C6H2Br2N2O in P212121
functional: SOGGA11
harmonic mean of the directional hole effective masses: 6.736 mₑ

Hf2VMo2 in R-3m
functional: HSE06
lowest optical phonon frequency at Γ (imaginary shown as negative): 118.1 cm^-1

SrPdIn4 in Cmcm, dilute limit of Pt doping
functional: r2SCAN
remark: it replaces Pd; with a chemical potential of -1.14 eV for the replaced atom
solution energy relative to the elemental solute: -1.49 eV

RbMn2Br6 in C2/m
functional: r2SCAN+U+rVV10
magnetic moment: 0.00 Bohr magnetons per atom

a-O-La-Si (18.2 at.% La and 18.2 at.% Si, balance O), lanthanum vacancy, ⟨…⟩ over sites
functional: HSE06
remark: this method missed its lab check; a learned potential made the glass; only 2 of 6 sites gave a value
Et − EV, vertical transition -3 → -2: 0.36 eV
E_CBM − ε_vert(-3→-2): 5.46 eV

AgMnF6 in P-1, at T = 300 K
functional: r2SCAN+U
κL: 3.0 W m-1 K-1
kL (no isotope scattering): 3.0 W m-1 K-1
lattice thermal conductivity κL for 100 nm grains: 2.5 W m-1 K-1
phononic thermal diffusivity: 1.1 mm²/s
isochoric heat capacity Cv: 2.67 MJ/(m³ K)
heat-capacity-weighted anharmonic linewidth-to-frequency ratio in percent: 4.0

C7H7BrOS in P212121
functional: r2SCAN+rVV10
mean net atomic charge of C from Bader analysis: -0.08 e
mean net atomic charge of H from Bader analysis: 0.09 e
mean net atomic charge of O from Bader analysis: -1.34 e
mean net atomic charge of S from Bader analysis: 1.34 e
mean net atomic charge of Br from Bader analysis: -0.07 e

SrY2RhO6 in P21/c
functional: r2SCAN
Néel temperature TN: 9.8 K
TMF: 16 K
Weiss temperature θW: -5.0 K
energy span of the magnon dispersion: 11 meV
maximum magnon velocity: 5.4 km s⁻¹
spin-wave velocity along the slowest direction: 0.92 km s⁻¹

CsAg5Te3 in P42/mnm, substitutional antimony impurity at the tellurium site, 8i Wyckoff site with reduced coordinates (0.18, 0.61, 0)
functional: r2SCAN+rVV10 with HSE06 band edges
transition level ε(-1/0) measured from the VBM: 0.02 eV
transition level ε(-1/0) measured down from the CBM: 0.50 eV

ScHf4Ru5 in P4/mmm
functional: r2SCAN
real part of the dielectric constant at a wavelength of 633 nm: 3.8
dielectric loss factor ε″ at 633 nm wavelength: 25

lithium zirconium chloride in P-31c
functional: r2SCAN+rVV10
first-neighbor distance r(Zr–Cl): 2.48 Å
first-neighbor distance r(Li–Cl): 2.55 Å

Mn4Co3Pt in Pmmm
functional: r2SCAN
44 component of the elastic stiffness tensor in Voigt notation: 70.0 GPa
55 component of the elastic stiffness tensor in Voigt notation: 125 GPa
66 component of the elastic stiffness tensor in Voigt notation: 125 GPa